Crystal	Space group	Functional	Result
NiPd	R3̄m, No. 166	PET-OMat-S (machine-learned potential)	unit cell volume (hexagonal axes) 79.53 Å³; number of formula units Z 3
Sr2ScTaO6	P21/c	r2SCAN	volume of the unit cell (Z = 2) 261.8 Å³; volume per atom 13.09 Å³
Nb₅Ni	Cmmm, No. 65	MACE-MPA-0 (machine-learned potential)	unit cell volume (12 atoms) 204.1 Å³
Sr₃PdAs₄	Immm, No. 71	BEEF-vdW	unit cell volume (Z = 2) 452.0 Å³
Ca₂CdAsSb	Cmc2₁, No. 36	PBEsol	unit cell volume (Z = 4) 538.2 Å³
HfTaSiGe	Pm, No. 6	MACE-MPA-0 (machine-learned potential)	unit cell volume (Z = 2) 133.2 Å³
LiMgIrGe	F4̄3m, No. 216	PBEsol	unit cell volume 227.7 Å³; number of formula units Z 4
D022 niobium trialuminide	I4/mmm, No. 139	PET-MAD (a learned potential that was trained on r2SCAN), at its own relaxed structure and not DFT's	unit cell volume (Z = 2) 126.1 Å³
TaNb₂HfC₄	P3m1, No. 156	rev-vdW-DF2	volume of the unit cell (8 atoms) 107.9 Å³
B₃As₂N	Cmc2₁, No. 36	GFN1-xTB (tight binding)	cell volume 248.6 Å³; number of formula units Z 4
C10H10Cu3N4O12	P21/c	r2SCAN+rVV10	cell volume 708.2 Å³; number of formula units Z 2
Ba₄SbBiO	I4mm, No. 107	SevenNet-0 (machine-learned potential)	unit cell volume (Z = 2) 535.4 Å³
W₃B₂	P4/mbm, No. 127	PBEsol	volume of the conventional unit cell (10 atoms) 113.7 Å³
KBa₂P	R3m, No. 160	r2SCAN+rVV10	unit cell volume (hexagonal axes) 663.5 Å³; number of formula units Z 3; volume per atom 55.29 Å³
Ta3Nb3Pt2	R32	r2SCAN	unit-cell volume (hexagonal axes, 24 atoms) 414.5 Å³
Pd₃Ga	I4/mcm, No. 140	r2SCAN	cell volume V (Z = 4) 235.8 Å³
Li2PdH2	I4/mmm	PET-MAD-S 1.6 (machine-learned potential)	volume of the conventional unit cell 97.89 Å³; number of formula units Z 2
Ru₅Rh₄	I4/mmm, No. 139	r2SCAN	cell volume 245.0 Å³; number of formula units Z 2
CdInPTe	R3m, No. 160	SCAN+rVV10	cell volume V (hexagonal axes, 12 atoms) 353.6 Å³
Ba4OBr6	P63mc	PBE	unit-cell volume 772.8 Å³; number of formula units Z 2
HfZrPd₂Cu₂Al₂	P4̄m2, No. 115	PBEsol	volume of the unit cell 123.4 Å³; number of atoms in the cell 8
CuCd2GaS4	Pmn21	r2SCAN	unit cell volume (Z = 2) 348.3 Å³
CoSeO4·H2O	C2/c	r2SCAN+U	volume of the unit cell 384.8 Å³; number of atoms in the cell 36
TiHf₂O₆	P3̄1m, No. 162	PBEsol	cell volume 102.9 Å³; number of formula units Z 1